Formula & Symmetry & System & Method & Result \\
\hline
Co$_2$MnAl & Fm$\bar{3}$m, no. 225 & (111)-oriented surface, top layer a half layer of Co, then Al & r2SCAN meta-GGA & work function 4.27 eV \\
MgY$_2$HfO$_6$ & R$\bar{3}$, no. 148 & - & DFT-LDA & formation energy -3.68 eV per atom \\